Calculated properties

Task: estimate the DFT-HSE06 result for the Si0.5Ge0.5/Si(111) heterojunction with Te on an interfacial Ge or Si site (1.95×10¹⁴ cm⁻²) (remark: the alloy is an ordered stand-in).
Answer: impurity energy at the interface relative to the Si interior -0.05 eV, segregation energy from bulk Si0.5Ge0.5 -0.12 eV and partition energy in Si0.5Ge0.5 relative to Si 0.07 eV

Task: estimate the r2SCAN+rVV10 and r2SCAN result for SnHPO3 in Cc, No. 9.
Answer: elastic constant C44 20.0 GPa, elastic constant C55 22.5 GPa, elastic constant C66 22.7 GPa, elastic constant C15 -19.5 GPa, elastic constant C25 -5.1 GPa and elastic constant C35 -14.2 GPa

Task: estimate the DFT-r2SCAN result for Cu2SrBaGe2 in P-3m1, No. 164.
Answer: electric field gradient V_zz at Ba -12.8 ×10²¹ V/m², EFG asymmetry (Ba) 0.00, Ba quadrupolar coupling magnitude 72.9 MHz, highest Ba NQR frequency 36.4 MHz, electric field gradient V_zz at Sr -3.46 ×10²¹ V/m² and EFG asymmetry (Sr) 0.00

Task: estimate the DFT-r2SCAN result for the (101) surface of Sc3MgRh2 in P4/mmm (ending in half a plane of ScMg over Sc).
Answer: electron work function 3.39 eV

Q: What does DFT-r2SCAN give for PtNiMo2 in Pmm2, No. 25?
A: The bulk modulus B is 270 GPa.

Task: estimate the DFT-HSE06 result for Sc3Sn in P63/mmc.
Answer: lowest Γ-point phonon frequency excluding acoustic modes (imaginary reported as negative) 109.7 cm^-1

Q: What does DFT-r2SCAN give for ZnAs2 in P21/c, No. 14 (at 300 kelvin)?
A: The wavenumber below which modes carry 50% of the heat in a polycrystal with 100 nm grains is 54 cm^-1 and the wavenumber below which modes carry 90% of the heat in a polycrystal with 100 nm grains is 118 cm^-1.

Q: What does r2SCAN+rVV10 give for Ba6Pt2Br3Cl in C2/m?
A: The free-carrier plasma frequency is 1.73 eV, the root-mean-square Fermi velocity is 3.15 ×10⁵ m/s, the product of resistivity and mean free path is 55.5 ×10⁻¹⁶ Ω m², the plasma frequency along the direction where it is lowest is 0.66 eV, the largest intraband plasma frequency is 2.58 eV and the ρ_0λ along the best axis is 24.6 ×10⁻¹⁶ Ω m².